{"formula": "CsNiInF6 (cesium nickel indium fluoride)", "sg": "Imma", "xc": "PBE+U", "net moment per formula unit [μB]": 0.00}
{"formula": "CrB-type ThPt", "xc": "GGA-PBE", "total spin moment per formula unit [μB]": 0.00}
{"formula": "BaBi2US6 (barium bismuth uranium sulfide)", "sg": "R-3", "xc": "r²SCAN+rVV10", "magnetic moment [μB per formula unit]": 2.0}
{"formula": "TiMo2ReS8 (titanium molybdenum rhenium sulfide)", "sg": "P3m1", "xc": "r²SCAN", "remark": "another spin order may be lower", "net moment per formula unit [μB]": 0.75}
{"formula": "ThSbAs", "sg": "P4/nmm", "xc": "GGA-PBE", "magnetic moment per formula unit [μB]": 0.00}
{"formula": "intermetallic Y2PtTl", "sg": "P2_1/m", "xc": "r²SCAN", "total magnetic moment [μB per formula unit]": 0.00}
{"formula": "intermetallic Li2PdTl", "sg": "F-43m", "xc": "GGA-PBE", "net magnetic moment per f.u. [μ_B]": 0.00}
{"formula": "La3Co4Ge2Si2", "sg": "I4/mmm", "xc": "r²SCAN", "magnetic moment [μB/formula unit]": 0.00}
{"formula": "intermetallic Ni3Cu", "sg": "Pnma", "xc": "r²SCAN", "net magnetic moment [μB/formula unit]": 1.87}
{"formula": "Pr2O3 (praseodymium oxide)", "sg": "P6/mmm", "xc": "DFT-LDA", "remark": "another spin order may be lower", "total spin moment [μB per formula unit]": 3.92}
{"formula": "Li2Se (lithium selenide)", "sg": "F-43m", "xc": "r²SCAN", "total magnetic moment [μB/formula unit]": 0.00}
{"formula": "Y3Cr5O12", "sg": "Ia-3d", "xc": "r²SCAN", "remark": "another spin order may be lower", "magnetic moment [μB/formula unit]": 15.0}
{"formula": "ZrGe2 (zirconium germanide)", "sg": "Cmcm", "xc": "r²SCAN+rVV10", "magnetic moment [μB/formula unit]": 0.00}
{"formula": "Li3BN2", "sg": "P42/mnm", "xc": "r²SCAN", "total spin moment [μB per formula unit]": 0.00}
{"formula": "LiVTe2 (lithium vanadium telluride)", "sg": "P-3m1", "xc": "GGA-PBE", "total magnetic moment [μB/formula unit]": 2.0}
{"formula": "Eu9MgB20O41S2", "sg": "P6_3/m", "xc": "r²SCAN+D4", "magnetic moment [μB/formula unit]": 57.00}
{"formula": "intermetallic Fe2Co3Pt3", "sg": "P4mm", "xc": "LAK", "remark": "another spin order may be lower", "magnetic moment [μB per formula unit]": 13.21}
{"formula": "Y3ReC6 (yttrium rhenium carbide)", "sg": "P6_3/m", "xc": "r²SCAN", "total magnetic moment [μB per formula unit]": 0.00}
{"formula": "spinel ZnGa2O4", "xc": "HSE", "net magnetic moment [μB/formula unit]": 0.00}
{"formula": "SrMnGeO5", "sg": "Cmce", "xc": "r²SCAN+U", "net magnetic moment [μB per formula unit]": 0.00}
{"formula": "Rb2AgEuCl6", "sg": "Fm-3m", "xc": "r²SCAN+rVV10", "magnetic moment per formula unit [μB]": 6.0}
{"formula": "intermetallic Fe2Mn2Al", "sg": "R-3m", "xc": "r²SCAN", "remark": "another spin order may be lower", "total magnetic moment per formula unit [μB]": 11.81}
{"formula": "antipolar orthorhombic ZrO2", "xc": "r²SCAN", "total magnetic moment per formula unit [μB]": 0.00}
{"formula": "Rb2OsO4", "sg": "P-62m", "xc": "r²SCAN", "net magnetic moment [μB/formula unit]": 2.00}